First-principles data

BaSr5S2Se4 (C2/m, no. 12) was studied in r²SCAN+D3(BJ)+SOC, where its unit-cell volume equals 723.9 Å³ and its number of formula units Z equals 2.